First-principles data

Formula; Space group; Theory; Result
Hf2Rh4Pt2B; I4/mmm; r2SCAN; "energy above hull 0.0 meV/atom; cohesive energy 6.77 eV/atom; states at Fermi level 0.55 per eV per atom; unenhanced Sommerfeld coefficient 11.61 mJ/(mol K²); density 14.87 g/cm³; formation energy with spin-orbit coupling -0.975 eV/atom"
AgIn8Bi2; C2/m; r2SCAN; "energy above hull 78 meV/atom; cohesive energy 2.39 eV/atom; states at Fermi level 0.43 per eV per atom; unenhanced Sommerfeld coefficient 11.1 mJ/(mol K²); density 7.91 g/cm³; formation energy with spin-orbit coupling 0.031 eV/atom"
NbPd12Al3; P4/mmm; r2SCAN; "energy above hull 21 meV/atom; cohesive energy 4.74 eV/atom; states at Fermi level 0.46 per eV per atom; unenhanced Sommerfeld coefficient 17.3 mJ/(mol K²); density 10.23 g/cm³"
Co2Pd3Pt; C2/m; r2SCAN; "energy above hull 42 meV/atom; cohesive energy 4.60 eV/atom; states at Fermi level 0.78 per eV per atom; unenhanced Sommerfeld coefficient 10.98 mJ/(mol K²); density 12.62 g/cm³; formation energy with spin-orbit coupling -0.024 eV/atom"